r2SCAN+rVV10 run on glassy S-Ge (46 at.% Ge, balance S) (remark: a learned potential made the glass; this method failed its lab check; its conductivities tend to be low) finished: Allen-Feldman thermal conductivity at 300 K = 0.249 W/(m K), thermal diffusivity at 300 K = 0.161 mm²/s
r2SCAN+rVV10 run on glassy niobium zirconium tellurium oxide (Nb0.58Zr0.18Te0.24O2.29) (remark: a learned potential made the glass; this method failed its lab check; its conductivities tend to be low) finished: Allen-Feldman thermal conductivity at 300 K = 0.736 W/(m K), thermal diffusivity at 300 K = 0.337 mm²/s